Calculated properties

Crystal, Space group, Case, experiment, Functional, Remark, Result
ZrTiSe2Te2, P3m1, -, -, r2SCAN+D3(BJ), -, formation energy from the elements -1.18 eV per atom
NaAmW2O8, I-4, -, -, r2SCAN, -, volume per atom 13.2 Å³/atom
ScHf5Co6, Cmmm, -, -, r2SCAN, -, main component Vzz of the EFG tensor at Sc -0.14 ×10²¹ V/m²; electric field gradient asymmetry η at the scandium nucleus 0.22; Sc quadrupolar coupling constant CQ (absolute value) 0.721 MHz; highest zero-field quadrupole resonance frequency of the Sc nuclei 0.154 MHz
Ce5N4F, C2/m, -, -, r2SCAN, -, Ce 5d orbital occupancy per atom 1.7; occupied Ce 5d band centre relative to EF -2.68 eV; Ce 4f orbital occupancy per atom 1.1; occupied Ce 4f band centre relative to EF -0.80 eV; N 2p orbital occupancy per atom 3.9; occupied N 2p band centre relative to EF -3.21 eV
ordered Mg0.5Hg0.5O, R-3m, -, -, r2SCAN, -, electron Fröhlich coupling constant 0.847; polaron binding energy E_pol (electron) 58 meV; electron polaron effective mass 0.54 m0; Frohlich coupling strength for holes 1.75; polaronic binding energy of a hole 119 meV; polaronic hole mass 3.3 m0
amorphous Ta0.63Zr0.37O2.315, -, -, -, r2SCAN, a learned potential made the glass, zero-frequency dielectric constant 21.418
Ag6(TeO6)(O2), P-1, -, -, r2SCANh, -, formation energy from the elements -0.39 eV per atom
MoO2F2, Pmc21, -, MoO2F2 (phase not stated): density = 3.494 g/cm³ (298 K), r2SCAN+rVV10, elastically unstable, density ρ 2.81 g/cc
Ti3FeAl4, P4/mmm, -, -, PET-OMat-S (machine-learned potential), -, lowest optical-branch frequency at the BZ center (negative for an imaginary mode) 106.1 1/cm
Zn3MnSe4, I-42m, -, -, r2SCAN and PBEsol+U, signs depend on the cell's orientation, piezoelectric strain coefficient d14 0.9 pC/N; piezoelectric strain coefficient d36 0.7 pC/N
Ca3InO, P63/mmc, -, -, r2SCAN, -, Ca 3d PDOS at EF (states/eV/Ca atom) 0.23; In 5s PDOS at EF (states/eV/In atom) 0.014; In 5p PDOS at EF (states/eV/In atom) 0.90; O 2p PDOS at EF (states/eV/O atom) 0.023
Ti2AlC(0001) [P63/mmc] on top of Cs2PtCl6(111) [Fm-3m], -, -, -, r2SCAN+rVV10, -, shortest interatomic distance across the interface 2.41 angstrom; dipole-induced potential shift at the interface -0.303 eV
MgCo4Zn8, I4/mmm, -, -, r2SCAN, -, average QTAIM atomic volume of Mg 6.3 Å^3; average QTAIM atomic volume of Co 13.4 Å^3; average QTAIM atomic volume of Zn 14.7 Å^3
Li2TiGeO5, P4/nmm, -, -, r2SCAN+U, -, formation energy from the elements -2.57 eV per atom
Mg3Au4Sn, Im-3m, -, -, r2SCAN, -, R(450 nm) 83 %; R(550 nm) 80 %; R(633 nm) 85 %; R(650 nm) 86 %
Zn3Hg2S4Te, Imm2, "+1.6% biaxial strain in (001), no Poisson relaxation", -, Stillinger-Weber (force field), -, elastic strain energy 6.472 meV/atom; mean biaxial stress (tension positive) 2.649 GPa
SrIr2Al2, I4/mmm, -, -, r2SCAN, -, Ir 5d orbital occupancy per atom 8.4; occupied Ir 5d band centre relative to EF -2.83 eV; Al 3p orbital occupancy per atom 2.1; occupied Al 3p band centre relative to EF -3.80 eV
ZnSe(110) [F-43m] on top of CuInS2(110) [I-42d], -, -, -, r2SCAN+rVV10, -, W_sep 1.19 J m⁻²; shortest interatomic distance across the interface 2.30 angstrom; dipole-induced energy shift at the interface -0.04 eV
Rb4Fe2S5, P-1, -, -, r2SCAN, -, Curie-Weiss temperature θCW -1290 K
Mg5(BO3)3F, Pnma, "interstitial H, in the growth that favours it most", -, r2SCAN with HSE06 band edges, -, charge-state +1 formation energy (EF at the VB maximum) -1.37 eV; charge-state -1 formation energy (EF at the VB maximum) 6.86 eV
Ba2GaGeN, P21/m, "Ga-site vacancy, growth conditions giving the lowest defect formation energy", -, r2SCAN+rVV10 with HSE06 band edges, further charges may be stable, defect formation energy E^f for a mid-gap Fermi level 1.33 eV
HfRuRh2B, P4/mmm, -, -, r2SCAN, -, colour parameter L* 73; CIE 1976 a* coordinate 5; CIELAB b* -6; CIELAB chroma C* 8
triclinic WO3, P-1, -, WO3 (P21/c): bulk modulus = 27 GPa, r2SCAN, -, bulk elastic modulus 42 GPa
LaIr2Al2, I4/mmm, same cell size and shape as LaIr2Ga2, -, PBEsol, -, c-axis resistivity–mean free path product 8.173 10⁻¹⁶ Ω m²